Computed values

Sr2MnSnCl8 (P2/m)
functional: HSE06
calculated minimum direct energy gap: 4.15 eV
calculated band gap in the presence of spin-orbit coupling: 4.03 eV

Tl2CS3 (thallous thiocarbonate) (C2/c)
functional: HSE06
calculated minimum direct energy gap: 2.42 eV
calculated band gap in the presence of spin-orbit coupling: 2.07 eV
calculated spin-orbit-corrected direct band-gap energy: 2.37 eV